## monoclinic MgTi$_2$Ge$_2$O$_9$ in C2/c, temperature: 300
Boltzmann equation in the hybrid HSE06 results
κ$_l$,avg (HSE06, T = 300 K): 7.2 W/m·K
phonon thermal conductivity κ$_{ph}$ in the direction where it is lowest, from the Boltzmann equation with HSE06 at 300 K: 6.14 W/m·K
max-to-min anisotropy ratio of the phonon thermal conductivity at 300 K from HSE06 BTE calculations: 1.32
HSE06-BTE average phonon linewidth normalized by frequency at 300 K: 2.13 %
proportion of lattice thermal conductivity due to interband phonon tunnelling at 300 K (Boltzmann transport, HSE06): 13.03 %